## ordered Sc₀.₅In₀.₅N [P3m1], neutral V(N) (next to 3 In and 1 Sc), under -2% of biaxial strain in the (0001) plane, 36-atom cell
DFT (PBEsol) results
mean outward shift of the defect site's first shell of neighbours: -0.102 Å
largest shift of a host atom: 0.135 Å

## Ni₃Sn [P6₃/mmc], neutral V(Sn), 24-atom cell
DFT (PBEsol) results
mean outward shift of the defect site's first shell of neighbours: -0.060 Å
largest shift of a host atom: 0.065 Å